DFT results

DFT (r2SCAN) gives AgAu₅Al [P4/mmm, no. 123] an intensity reflection coefficient at 450 nm of 60 %, an intensity reflection coefficient at 550 nm of 81 %, an intensity reflection coefficient at 633 nm of 86 % and an intensity reflection coefficient at 650 nm of 87 %.
r2SCAN with spin–orbit coupling gives CoInTeO₆ [P312, no. 149] a spin-splitting energy ΔE (VB) of 6 meV and a conduction-electron spin splitting of 0.00 meV.